Calculated properties

Within r2SCAN+DMFT at 600 K with a fixed double counting, Zr₂W₃Mn in P6₃/mmc, hexagonal (double counting: fixed, bands: r2scan, kelvin: 600) is found to have a spectral weight on magnetic ions normalised to the total at the poorer edge of the DMFT energy gap, assigned 0 if there is no gap or a broad band sets it of 0.00 %.

VW₄Al in C2/m, monoclinic was studied in r2SCAN, where its V/N equals 15.3 Å³ per atom.

FeNi₂ZnC in P4/mmm, tetragonal was studied in r2SCAN, where its unscreened Drude plasma energy equals 2.67 eV, its lowest bare plasma energy over all polarisations equals 2.27 eV, its energy of the lowest plasmon mode equals 16.92 eV, its quasi-static Q_LSPR (−ε1/ε2) at 633 nm equals 0.13, its solar absorptance of an opaque sample equals 46 % and its VLT (10 nm film) equals 34 %.

Within HSE06, ilmenite-type ZnSnO₃ in R3̄, rhombohedral is found to have a phonon thermal conductivity along a at 300 K from the BTE with HSE06 force constants of 7.25 W/m·K, a b-axis lattice thermal conductivity at 300 K (HSE06, phonon BTE) of 7.25 W/m·K, a BTE-predicted c-direction phonon thermal conductivity κph at 300 K in HSE06 of 5.05 W/m·K, a phonon mean free path at 50% cumulative lattice thermal conductivity at 300 K (BTE, HSE06) of 38.3 nm, a HSE06-BTE average κ_lat at 300 K with no isotope scattering of 6.59 W/m·K and a Γ_4ph/Γ_total of heat-carrying modes (300 K, BTE, HSE06) of 12.7 %.

Within r2SCAN, LaVSi in P4/nmm is found to have a slope of ln(magnetic moment) vs. ln(volume) of 1.89 and a K of 47.9 GPa.

Within r2SCAN shifted to the HSE06 gap, Ba(NH₂)₂ in I4₁/amd, tetragonal is found to have an absorption threshold for vertical transitions at α = 1 μm⁻¹ of 3.58 eV, a theoretical optical absorption onset relative to Eg of 0.12 eV, an absorption threshold for vertical transitions at α = 10 μm⁻¹ of 5.54 eV, a direct-transition absorption coefficient α(589 nm) of 0.00 per μm and a η_max of an ideal 0.5 μm thick solar cell (direct transitions only) of 0.9 %.

LaLu₂NbO₇ in Cmcm, orthorhombic was studied in r2SCAN, where its hole effective mass (harmonic mean over directions) equals 1.776 m_e.

Within r2SCAN, Ti2Pt3Zn2 in R-3m is found to have a reflectance dip wavelength of 390 nm and a reflectivity at the dip of 43 %.